Computed values

formula; space group; functional; me* [m_e]
MgCd₃Zn₃Te₇; No. 160; r²SCAN; 0.12
Ra₂Mn(OH)₆; No. 14; r2SCAN+U; 0.38
Na₂AlGaS₄; No. 82; MS-PBEl; 0.35
PaVO₄; No. 65; r²SCAN; 3.40